When orthorhombic TaWAl6 (space group Cmmm) is calculated with PET-OMat-S (machine-learned potential), the bulk modulus is 131 GPa.

We ran r2SCAN+rVV10 on tetragonal Cs2NiO2 (space group I4/mmm) and found that its bulk modulus is 29 GPa.

When cubic TiFe (space group Pm-3m) is calculated with GGA-PBEsol, the bulk modulus is 211 GPa.

When tetragonal B2NP (space group I-42d) (ε_biax = +0.5% in the (110) plane) is calculated with GGA-PBEsol, the bulk modulus is 235 GPa.

We ran GGA-PBEsol on cubic CsAu (space group Pm-3m) (ε_biax = +2.4% in the (110) plane) and found that its bulk modulus is 13 GPa.

When tetragonal ZrTi2Sn (space group P42/mmc) is calculated with r²SCAN, the bulk modulus is 105 GPa.

When L12 TiIr3 is calculated with PET-OMAD-S (machine-learned potential), the bulk modulus is 295 GPa.

When monoclinic Ca6AsP2I3 (space group C2/m) is calculated with GGA-PBEsol, the bulk modulus is 36 GPa.

When CsCl-type ScAg is calculated with PET-OMAD-S (machine-learned potential), the bulk modulus is 86 GPa.

We ran PET-OMAD-S (machine-learned potential) on cubic ZrPtGe (space group F-43m) and found that its bulk modulus is 149 GPa.

We ran GGA-PBEsol on rhombohedral ordered GaP0.5As0.5 (space group R-3m) and found that its bulk modulus is 90 GPa.

When face-centered cubic Au (at a pressure of 6 GPa) is calculated with GGA-PBEsol, the bulk modulus is 210 GPa. In the lab, Au (fcc, Fm-3m) at ambient pressure shows a bulk modulus of 167 GPa (298 K).

When tetragonal AgPb (space group P4/mmm) is calculated with GGA-PBEsol, the bulk modulus is 67 GPa.

When tetragonal ordered AlSb0.5P0.5 (space group P-4m2) is calculated with GGA-PBEsol, the bulk modulus is 67 GPa.

We ran r²SCAN on trigonal TaWMoN3 (space group P3m1) and found that its bulk modulus is 370 GPa.

We ran EAM (force field) on Mo4NiPtAg2 (space group Pmm2) (1 + 1 superlattice) and found that its bulk modulus is 132 GPa.

We ran r²SCAN on monoclinic AcTaO4 (space group C2/c) and found that its bulk modulus is 103 GPa.

When tetragonal V2CrIr4Zn (space group P4/mmm) is calculated with r²SCAN, the bulk modulus is 268 GPa.

When hexagonal Tc3Ru (space group P63/mmc) is calculated with r²SCAN, the bulk modulus is 325 GPa.

We ran PET-OMat-S (machine-learned potential) on tetragonal ZrCoNiSi2 (space group I-4m2) and found that its bulk modulus is 167 GPa.

We ran r²SCAN on ZrTi2TaN4 (space group P4mm) and found that its bulk modulus is 288 GPa.

When trigonal ordered Mg0.5Zn0.5Se (space group P3m1) is calculated with PET-OMat-S (machine-learned potential), the bulk modulus is 49 GPa.

When hcp Hf (space group P63/mmc) is calculated with GGA-PBEsol, the bulk modulus is 115 GPa. In experiments on it, the bulk modulus is 109 GPa (hcp).

When rhombohedral Bi is calculated with GGA-PBEsol, the bulk modulus is 39 GPa. As measured, Bi (R-3m) has a bulk modulus of 31.5 GPa (298 K, isothermal).